Computed values

At the rVV10 level, C₁₄H₂₄CoN₂O₁₅As₄ (space group C2/c) (remark: another spin order may be lower) shows a net moment of 3.0 μB/formula unit.

According to HSE06, NdRu₂AsP (space group I4mm) (remark: another spin order may be lower) has a total spin moment per formula unit of 3.53 μB.

At the r²SCAN+U level, TiV2O5 (space group P-1) shows a magnetic moment per formula unit of 0.00 μB.

At the PBEsol+SOC level, RbTmO₂ (space group R3̄m) (remark: other calculations of this phase find no net moment) shows a total spin moment of 1.82 μB per formula unit.

According to r²SCAN+rVV10, Rb₉Ca₅GaBr₁₀F₁₀ (space group I4) has a net magnetic moment per f.u. of 0.00 μ_B.

At the r²SCAN+rVV10 level, hexagonal Nd(OH)₃ (remark: 4f moments left out) shows a total spin moment of 0.00 μB per formula unit.

At the r²SCAN level, MnPtZn₂ (space group Pmmn) shows a magnetic moment of 0.00 μB per formula unit.

According to r²SCAN, Rb₃Au₃In (space group C2/m) has a net magnetic moment of 0.00 μB per formula unit.